Computed values

| formula | symmetry | system | method | remark | result |
|---|---|---|---|---|---|
| SrPt$_2$Al$_4$ | Pnma | - | DFT-r2SCAN | - | electron occupation of the 5d subshell per platinum atom 9.1; Pt 5d-band center vs. E$_F$ (occupied states) -3.96 eV; electron occupation of the 3p subshell per aluminum atom 2.2; Al 3p-band center vs. E$_F$ (occupied states) -3.24 eV |
| La4Mg7Ge6 | C2/m | (100) surface, ending in La over Mg | DFT-r2SCAN | - | surface formation energy 0.89 J m-2 |
| Ag$_2$BiZn$_2$AlTe$_2$O$_{12}$ | I4$_1$/acd | (101) facet | DFT-r2SCAN | - | surface formation energy 1.03 J m-2 |
| PdNb2S6 | C2/m | - | r2SCAN+rVV10 | - | volume 19.4 Å3/atom |
| SrMg2P2 | P-3m1 | - | DFT-HSE06 | - | calculated band-gap energy 2.11 eV |
| PtCuGaAl | F$\bar{4}$3m | - | DFT-PBEsol | - | lowest optical phonon frequency at Γ (imaginary shown as negative) 93.36 cm-1 |
| Ra$_2$In$_2$O$_5$ | Ima2 | radium self-interstitial, in the growth that favours it most | r2SCAN with HSE06 band edges | further charges may be stable | defect formation energy at mid-gap 1.43 eV |
| PdCo$_2$Ta$_4$Se$_{12}$ | C2/m | nanosheet, 2 layers | PET-OMat-S+D3(BJ) (machine-learned potential) | - | energy of cleavage 0.50 J m-2 |